compound, space group, method, remark, result
ThPt3B, P4mm, DFT (r2SCAN), -, unit cell volume 83.30 Å³; number of formula units Z 1
Al2In2AsSb3, C2, DFT-LDA, -, cell volume 467.5 Å³; number of atoms in the cell 16
Tm5InGa2, I4/mcm, DFT (r2SCAN), -, unit cell volume (32 atoms) 809.9 Å³; volume per atom 25.31 Å³
TaIrCo4, F-43m, DFT (r2SCAN), doubtful, conventional cell volume 295.7 Å³; number of atoms in the cell 24
SrPd2As2, P4/nmm, PET-OMAD-S (machine-learned potential), -, unit cell volume 195.5 Å³; number of atoms in the cell 10
Ga2Al3BN6, Cm, DFT (PBE), -, cell volume V 244.7 Å³; number of formula units Z 2
Pd, Fm-3m, PET-OMAD-S (machine-learned potential), -, unit cell volume (4 atoms) 58.14 Å³
AgCu2AuSn2, Cmcm, DFT (PBEsol), -, unit cell volume (24 atoms) 426.7 Å³